At the MS1 level, Pb₅Sn₃ [No. 215] shows a density of states within about 0.2 eV of the Fermi energy of 0.181 states/eV per atom. According to HSE06 hybrid DFT, BaZnSi [P-6m2] has a density of states within about 0.2 eV of the Fermi energy of 0.248 states/eV per atom, an average Fermi velocity of 1.860 10⁵ m/s, an arithmetic mean of the Voigt and Reuss shear moduli of 34.15 GPa, a VRH Young's modulus of 82.14 GPa, a C11 of 104.7 GPa and a C12 of 25.56 GPa. According to GAM, a PdRh₃(110) slab [No. 123] (5.7 Å film) has a density of states within about 0.2 eV of the Fermi energy of 1.927 states/eV per atom. According to mBEEF, Ca2TaO3 [Immm] (at 12 GPa) has a density of states within about 0.2 eV of the Fermi energy of 0.367 states/eV per atom. At the GGA-PBEsol level, Cu₂Sb [No. 194] shows a density of states within about 0.2 eV of the Fermi energy of 0.342 states/eV per atom, a direction-averaged Drude plasma frequency of 7.584 eV, an ab-plane unscreened plasma frequency of 7.545 eV, a free-carrier plasma energy in the c direction of 7.662 eV, a ⟨ρλ⟩ (orientational average) of 8.915 10⁻¹⁶ Ω m² and a ρλ perpendicular to the c-axis of 8.969 10⁻¹⁶ Ω m². According to GGA-PBEsol, MnSi₄ [No. 229] (on the lattice of MnGe4) has a density of states within about 0.2 eV of the Fermi energy of 0.675 states/eV per atom, a spin polarisation near the Fermi level of 11.62 % and a maximum atom-resolved spin moment of 2.108 μB. According to GGA-PBEsol, ordered W₀.₂₅Mo₀.₇₅ [No. 71] (on the lattice of TiMo3) has a density of states within about 0.2 eV of the Fermi energy of 0.562 states/eV per atom, an average Fermi velocity of 7.137 10⁵ m/s, a direction-averaged Drude plasma frequency of 8.293 eV and a ⟨ρλ⟩ (orientational average) of 6.521 10⁻¹⁶ Ω m². According to r2SCAN+SOC, Lu₃N₂ [No. 166] has a density of states within about 0.2 eV of the Fermi energy of 0.531 states/eV per atom. At the optPBE-vdW level, ordered ZrRhGa₀.₅Al₀.₅ [No. 187] shows a density of states within about 0.2 eV of the Fermi energy of 0.658 states/eV per atom. At the vdW-DF level, D03 LaMg₃ shows a density of states within about 0.2 eV of the Fermi energy of 0.518 states/eV per atom and an average Fermi velocity of 5.478 10⁵ m/s. According to HSE06 hybrid DFT, Hf2NbMoC4 [R3m] has a density of states within about 0.2 eV of the Fermi energy of 0.231 states/eV per atom. At the GGA-PBEsol level, an AlAuScZn(110) slab [No. 216] (6.8 Å film) shows a density of states within about 0.2 eV of the Fermi energy of 0.614 states/eV per atom. At the r2SCAN meta-GGA level, Ba₄Ge [No. 87] shows a density of states within about 0.2 eV of the Fermi energy of 0.913 states/eV per atom, an arithmetic mean of the Voigt and Reuss shear moduli of 4.95 GPa, a VRH Young's modulus of 13.02 GPa, a C11 of 12.34 GPa, a C12 of 10.16 GPa and a C13 of 7.29 GPa. According to rev-vdW-DF2, Mg2In2O3Te2 [P-3m1] (remark: doubtful) has a density of states within about 0.2 eV of the Fermi energy of 0.356 states/eV per atom. At the HSE06 hybrid DFT level, CrMn2AlB4 [Pmmm] shows a density of states within about 0.2 eV of the Fermi energy of 0.193 states/eV per atom, an arithmetic mean of the Voigt and Reuss shear moduli of 216.4 GPa, a VRH Young's modulus of 519.3 GPa, an isotropic Poisson ratio (VRH) of 0.200, a v_L (polycrystal) of 9.877 km/s and a shear sound speed (polycrystalline) of 6.050 km/s. At the GGA-PBEsol level, Pd₅Ti₃ [No. 123] shows a density of states within about 0.2 eV of the Fermi energy of 0.669 states/eV per atom, an arithmetic mean of the Voigt and Reuss shear moduli of 44.55 GPa, a VRH Young's modulus of 123.7 GPa, a C11 of 211.0 GPa, a C12 of 197.4 GPa and a C13 of 135.7 GPa.